formula; symmetry; case; expt.; functional; remark; workfunction [eV]
S3 Sn1 Te1 Zr1; -; 2D sheet; -; TASK; doubtful; 5.55
Ir4Ge5; P-4c2; (104) surface, ending in 2 Ge over Ge; -; r2SCAN; -; 4.77
monoclinic La3 O10 Os2; C2/m; (001) surface plane, top layer O, then La; -; r2SCAN; -; 3.66
hexagonal Ca1 In2; P63/mmc; (10-10) surface plane, top layer In, then In; -; r2SCAN; -; 4.14
La6As5Se; C2/m; (131) surface, ending in La6As5Se over La6As5Se; -; r2SCAN+rVV10; -; 3.15
La2Th3; Immm; (017) surface; -; r2SCAN+rVV10; -; 3.32
rhombohedral C2 Nb2 Ta1; R-3m; (11-20) surface plane, 6.3 Å thick layer; -; HSEsol+SOC; -; 3.41
tetragonal Al1 Au2; I41/amd; (001) surface plane, 11.4 Å thick layer; -; r2SCAN; -; 4.62
monoclinic La4 Ni2 Zn3; P2/m; (001) surface plane, top layer half a plane of Zn, then La; -; r2SCAN; -; 3.07
FeSiB; Cmcm; (130) surface; -; r2SCAN; -; 4.96
orthorhombic As3 Cu1 Ge2; Imm2; (011) surface plane, top layer As, then Ge; -; r2SCAN; -; 5.18
monoclinic Ni3 Pt1 Si4; P21/m; (100) surface plane, top layer half a plane of Si, then Si and Ni2Pt2; -; r2SCAN; -; 4.93
monoclinic Co3 In2 O8; C2/m; (31-1) surface plane, top layer 2 O, then Co; -; r2SCAN; -; 5.90
tetragonal Ga1 Pt1 Ti2; I4/mmm; (312) surface plane; -; r2SCAN; -; 3.94
La9AlSn2; P4/mmm; (101) surface, ending in half a plane of La over LaSn, 2 La and LaAl; -; r2SCAN; -; 2.71
hexagonal-diamond germanium; P63/mmc; (10-11) surface plane, top layer half a plane of Ge, then Ge and Ge; Ge (Fd-3m): work function 4.5 eV (contact potential); r2SCAN; -; 4.25
tetragonal Cu8 Rh1; I4/mmm; (110) surface plane; -; r2SCAN; -; 4.56
monoclinic C1 Ca2 Fe2 Si2; C2/m; (20-1) surface plane, top layer Si, then Fe; -; r2SCAN; -; 4.80
Cr5B3; I4/mcm; (213) surface, no spin; Cr5B3 (I4/mcm): work function 2.72 eV (thermionic emission); r2SCAN; -; 4.71
Si4C; R-3m; (11-20) surface, 7.0 Å film; -; AM05; -; 4.38
orthorhombic Bi4 Hf3 Ti1; Pmmn; 2D sheet, 2 monolayers; -; LDA; -; 4.59
hexagonal In2 Mg1; P-62m; (10-10) surface plane, 4.8 Å thick layer; -; SG4; -; 3.69
cubic Ag3 Ge1 O4; P-43n; (110) surface plane; -; r2SCAN; -; 5.64
monoclinic C2 O1 Ta3; C2/m; (20-1) surface plane; -; r2SCAN; -; 5.11